Computed values

r2SCAN with spin–orbit coupling run on SnTeSe4 (C2/m, monoclinic), mobile electrons (remark: The undoped crystal's own electrons and holes change the coefficient by 10 μV/K or more up to 10¹⁸ per cm³ at 300 K, up to 10¹⁹ at 600 K and up to 10²⁰ at 900 K, and the second set's often at heavier doping and lower temperature too. Those values hang on the gap, and on giving electrons and holes the same relaxation time. r2SCAN usually makes a gap too narrow. HSE06 gives these bands a gap of 0.47 eV) finished: Seebeck coefficient at 600 K and a carrier concentration of 1e+18 cm⁻³ = -63 μV/K, Seebeck coefficient at 600 K and a carrier concentration of 1e+19 cm⁻³ = -197 μV/K, Seebeck coefficient at 600 K and a carrier concentration of 1e+20 cm⁻³ = -179 μV/K, Seebeck coefficient at 600 K and a carrier concentration of 1e+21 cm⁻³ = -62 μV/K
HSE06 with spin–orbit coupling run on InAsF6 (R-3, rhombohedral), mobile electrons finished: Seebeck coefficient at 600 K and a carrier concentration of 1e+18 cm⁻³ = -649 μV/K, Seebeck coefficient at 600 K and a carrier concentration of 1e+19 cm⁻³ = -451 μV/K, Seebeck coefficient at 600 K and a carrier concentration of 1e+20 cm⁻³ = -258 μV/K, Seebeck coefficient at 600 K and a carrier concentration of 1e+21 cm⁻³ = -97 μV/K
r2SCAN with spin–orbit coupling run on ScAl2F9 (P-3m1, trigonal), p-type transport finished: Seebeck coefficient at 600 K and a carrier concentration of 1e+18 cm⁻³ = 861 μV/K, Seebeck coefficient at 600 K and a carrier concentration of 1e+19 cm⁻³ = 663 μV/K, Seebeck coefficient at 600 K and a carrier concentration of 1e+20 cm⁻³ = 464 μV/K, Seebeck coefficient at 600 K and a carrier concentration of 1e+21 cm⁻³ = 265 μV/K
HSE06 with spin–orbit coupling run on Janus SnSeS, mobile electrons finished: Seebeck coefficient at 600 K and a carrier concentration of 1e+18 cm⁻³ = -633 μV/K, Seebeck coefficient at 600 K and a carrier concentration of 1e+19 cm⁻³ = -435 μV/K, Seebeck coefficient at 600 K and a carrier concentration of 1e+20 cm⁻³ = -242 μV/K, Seebeck coefficient at 600 K and a carrier concentration of 1e+21 cm⁻³ = -79 μV/K
HSE06 with spin–orbit coupling run on LaTeF (P63/mmc, hexagonal), p-type transport finished: Seebeck coefficient at 600 K and a carrier concentration of 1e+18 cm⁻³ = 504 μV/K, Seebeck coefficient at 600 K and a carrier concentration of 1e+19 cm⁻³ = 311 μV/K, Seebeck coefficient at 600 K and a carrier concentration of 1e+20 cm⁻³ = 150 μV/K, Seebeck coefficient at 600 K and a carrier concentration of 1e+21 cm⁻³ = 72 μV/K
r2SCAN with spin–orbit coupling run on HgTiO3 (R-3c), holes finished: Seebeck coefficient at 600 K and a carrier concentration of 1e+18 cm⁻³ = 741 μV/K, Seebeck coefficient at 600 K and a carrier concentration of 1e+19 cm⁻³ = 542 μV/K, Seebeck coefficient at 600 K and a carrier concentration of 1e+20 cm⁻³ = 346 μV/K, Seebeck coefficient at 600 K and a carrier concentration of 1e+21 cm⁻³ = 168 μV/K
HSE06 with spin–orbit coupling run on double perovskite Sr2CdTeO6, mobile electrons finished: Seebeck coefficient at 600 K and a carrier concentration of 1e+18 cm⁻³ = -461 μV/K, Seebeck coefficient at 600 K and a carrier concentration of 1e+19 cm⁻³ = -267 μV/K, Seebeck coefficient at 600 K and a carrier concentration of 1e+20 cm⁻³ = -102 μV/K
r2SCAN with spin–orbit coupling run on skutterudite IrP3, mobile electrons (remark: The undoped crystal's own electrons and holes change the coefficient by 10 μV/K or more up to 10¹⁹ per cm³ at 600 K and up to 10²⁰ at 900 K, and the second set's often at heavier doping and lower temperature too. Those values, of which some even have their sign reversed, hang on the gap, and on giving electrons and holes the same relaxation time. r2SCAN usually makes a gap too narrow. HSE06 gives these bands a gap of 0.78 eV) finished: Seebeck coefficient at 600 K and a carrier concentration of 1e+18 cm⁻³ = 109 μV/K, Seebeck coefficient at 600 K and a carrier concentration of 1e+19 cm⁻³ = -404 μV/K, Seebeck coefficient at 600 K and a carrier concentration of 1e+20 cm⁻³ = -324 μV/K, Seebeck coefficient at 600 K and a carrier concentration of 1e+21 cm⁻³ = -136 μV/K
r2SCAN with spin–orbit coupling run on chalcopyrite CdSnSb2, p-type transport (remark: The undoped crystal's own electrons and holes change the coefficient by 10 μV/K or more up to 10¹⁹ per cm³ at 300 K, up to 10¹⁹ at 600 K and up to 10²⁰ at 900 K, and the second set's often at heavier doping and lower temperature too. Those values, of which some even have their sign reversed, hang on the gap, and on giving electrons and holes the same relaxation time. r2SCAN usually makes a gap too narrow) finished: Seebeck coefficient at 600 K and a carrier concentration of 1e+18 cm⁻³ = -62 μV/K, Seebeck coefficient at 600 K and a carrier concentration of 1e+19 cm⁻³ = 126 μV/K, Seebeck coefficient at 600 K and a carrier concentration of 1e+20 cm⁻³ = 128 μV/K
r2SCAN with spin–orbit coupling run on LiInO2 (I41/amd), holes finished: Seebeck coefficient at 600 K and a carrier concentration of 1e+18 cm⁻³ = 770 μV/K, Seebeck coefficient at 600 K and a carrier concentration of 1e+19 cm⁻³ = 572 μV/K, Seebeck coefficient at 600 K and a carrier concentration of 1e+20 cm⁻³ = 375 μV/K, Seebeck coefficient at 600 K and a carrier concentration of 1e+21 cm⁻³ = 191 μV/K
HSE06 with spin–orbit coupling run on Mo2Sb2O11 (R-3m, rhombohedral), mobile electrons finished: Seebeck coefficient at 600 K and a carrier concentration of 1e+18 cm⁻³ = -616 μV/K, Seebeck coefficient at 600 K and a carrier concentration of 1e+19 cm⁻³ = -418 μV/K, Seebeck coefficient at 600 K and a carrier concentration of 1e+20 cm⁻³ = -224 μV/K, Seebeck coefficient at 600 K and a carrier concentration of 1e+21 cm⁻³ = -90 μV/K
HSE run on NaEr(PO4)F (C2/m, monoclinic), p-type transport (remark: The holes are so heavy that they may hop rather than move in bands, which the calculation assumes) finished: Seebeck coefficient at 600 K and a carrier concentration of 1e+18 cm⁻³ = 862 μV/K, Seebeck coefficient at 600 K and a carrier concentration of 1e+19 cm⁻³ = 664 μV/K, Seebeck coefficient at 600 K and a carrier concentration of 1e+20 cm⁻³ = 465 μV/K, Seebeck coefficient at 600 K and a carrier concentration of 1e+21 cm⁻³ = 267 μV/K